RbAu4Sn2 (space group I422)
functional: r²SCAN
magnetic moment: 0.00 μB per formula unit

Sr3ScAu4 (space group Im-3m)
functional: r²SCAN
total spin moment per formula unit: 0.00 μB